{"formula": "Ba2AgSb", "sg": "Fm-3m", "case": "at 300 K", "xc": "r²SCAN+rVV10", "lattice thermal conductivity [W/(m K)]": 1.1, "isotopically pure lattice thermal conductivity [W/(m K)]": 1.1, "lattice thermal conductivity in 100 nm grains [W/(m K)]": 0.98, "lattice thermal diffusivity [mm²/s]": 0.98, "isochoric heat capacity [MJ/(m³ K)]": 1.16, "heat capacity weighted anharmonic linewidth percent of frequency": 3.3}
{"formula": "kesterite Cu2ZnGeTe4", "case": "germanium on the zinc site", "xc": "r²SCAN+rVV10 with HSE06 band edges", "remark": "further charges may be stable", "emission width at 300 K (electron capture at charge +2) [eV]": 0.18}
{"formula": "CuSnP", "sg": "Pnma", "xc": "HSE06+D3", "computed band gap [eV]": 0.00}
{"formula": "Li6CaBr8", "sg": "Fm-3m", "xc": "r²SCAN", "energy above hull [meV/atom]": 23, "cohesive energy [eV/atom]": 3.31, "density [g/cm³]": 3.46}
{"formula": "thenardite (sodium sulphate)", "sg": "Fddd", "xc": "r²SCAN", "energy above hull [meV/atom]": 0.0, "cohesive energy [eV/atom]": 4.32, "density [g/cm³]": 2.70, "measured": "cohesive energy 2877.2 kJ/mol (enthalpy of atomisation at 298 K), density 2.67 g/cm³ (293 K)"}
{"formula": "CsH (cesium hydride)", "sg": "P-6m2", "case": "rubidium substitutional on cesium, 1 out of 18", "xc": "SOGGA", "computed widest gap near the Fermi level [eV]": 2.442, "computed gap between filled and empty levels [eV]": 2.442, "measured": "CsH (Fm-3m): band gap 4.4 eV (at zero pressure)"}
{"formula": "Pb5Se7", "sg": "C2/m", "xc": "PET-OMat-S (machine-learned potential)", "remark": "without LO-TO splitting", "highest zone-center phonon frequency [cm⁻¹]": 145}
{"formula": "Na2CuMgF6", "sg": "P2_1/c", "xc": "r²SCAN", "effective density of valence states at 300 K [per cm³]": 2e+21, "distance to the next valence band of its spin [eV]": 0.00, "distance to the valence top of the other spin [eV]": 0.72}